Simulation summary

| crystal | space group | method | perceptual lightness L* | a* (CIELAB colour) | CIELAB b* | C* value in CIELAB color space |
|---|---|---|---|---|---|---|
| tetragonal BiSn$_{3}$Zn$_{4}$Ba$_{2}$ | #115 | r²SCAN | 80 | -2 | -1 | 2 |
| TbNiIn2 | Cmcm | r²SCAN | 77 | 0.00 | 5 | 5 |
| tetragonal RuW$_{2}$B$_{2}$ | #128 | r²SCAN | 83 | 1 | 6 | 6 |
| monoclinic Sn$_{2}$AuIrLa | #11 | r²SCAN | 74 | 0.00 | 5 | 5 |